First-principles data

NaMo3Te9 in No. 8 / r2SCAN+rVV10 / magnetic moment: 0.00 μB/formula unit
CaYFe3O8 in No. 1 / DFT (r2SCAN) / magnetic moment: 0.00 μB/formula unit
Li2TiCl6 in No. 162 / r2SCAN+rVV10 / magnetic moment: 0.00 μB/formula unit
cesium hydride (CsH) in No. 194 / DFT (r2SCAN) / magnetic moment: 0.00 μB/formula unit
Zn5Al3CrTa3N12 in No. 7 / DFT (r2SCAN) (remark: the magnetic order is undecided) / magnetic moment: 4.00 μB/formula unit
ReAl2 in No. 139 / DFT (r2SCAN) / magnetic moment: 0.84 μB/formula unit
Mo7Si15O41(BO3)(PO4) in No. 1 / r2SCAN+U (remark: the magnetic order is undecided) / magnetic moment: 10.00 μB/formula unit
Ca7SnSi8Te8O48 in P312 / r2SCANh / magnetic moment: 0.00 μB/formula unit
RhCo in No. 187 / DFT (PBEsol) / magnetic moment: 2.34 μB/formula unit
CrF2 in P21/c / DFT (PBE) (remark: other calculations of this phase find no net moment) / magnetic moment: 4.00 μB/formula unit
Li3O(N3) in No. 160 / r2SCANh / magnetic moment: 0.00 μB/formula unit
SrSbF5 in No. 57 / DFT (r2SCAN) / magnetic moment: 0.00 μB/formula unit
lithium nickel oxide (LiNiO2) in No. 123 / DFT (PBEsol) / magnetic moment: 0.18 μB/formula unit
Heusler Ru2TaGa in No. 225 / r2SCAN+rVV10 / magnetic moment: 0.00 μB/formula unit
AlNi6Cu in P4/mmm / HISS / magnetic moment: 3.33 μB/formula unit
In2TeSe in No. 186 / hybrid DFT (HSE06) / magnetic moment: 0.00 μB/formula unit
Mg3SiS4Br2 in No. 4 / DFT (r2SCAN) / magnetic moment: 0.00 μB/formula unit
Ca4GdCdTh3Br23 in Pm / r2SCAN+rVV10 (remark: the magnetic order is undecided) / magnetic moment: 7.00 μB/formula unit
ZrTi6Nb in No. 160 / DFT (r2SCAN) / magnetic moment: 0.00 μB/formula unit
barium manganese arsenide (BaMn2As2) in No. 139 / DFT (r2SCAN) / magnetic moment: 0.00 μB/formula unit
Ti4GeSiN2 in No. 187 / DFT (r2SCAN) / magnetic moment: 0.00 μB/formula unit
Zr3Bi2N2 in No. 166 / DFT (r2SCAN) / magnetic moment: 0.00 μB/formula unit
CuMg3O4 in Pm-3m / DFT (r2SCAN) (remark: the magnetic order is undecided) / magnetic moment: 0.00 μB/formula unit
Fe2MnAl in No. 216 / DFT (r2SCAN) / magnetic moment: 8.1 μB/formula unit